Simulation summary

r²SCAN+D4 run on Al₂S₂Se [I4₁md] finished: static k value = 6.6
r²SCANh run on Y₂O₂Te [I4/mmm] finished: static k value = 22.4
r²SCAN run on Rh2O3(II)-type In₂O₃, biaxially strained by +4.5% in the (001) plane (remark: doubtful) finished: static k value = 17.0
r²SCAN run on RbAuSe₂O₈ [P1̄] finished: static k value = 6.5